Task: estimate the PBEsol+DMFT result for tetragonal Zr$_{4}$RhCo$_{3}$ (P4/mmm, #123).
Answer: γ$_{el}$ 28.680 mJ/(mol K²)

Q: What does r2SCAN meta-GGA give for rhombohedral BaIrF$_{6}$ (R$\bar{3}$, #148)?
A: The S$_{vib}$ at 50 K is 25.6 J/(mol K), the S$_{vib}$ at 100 K is 72.8 J/(mol K), the S$_{vib}$ at 200 K is 156.0 J/(mol K), the S$_{vib}$ at 298 K is 219.2 J/(mol K), the S$_{vib}$ at 600 K is 345.6 J/(mol K) and the S$_{vib}$ at 1000 K is 444.0 J/(mol K).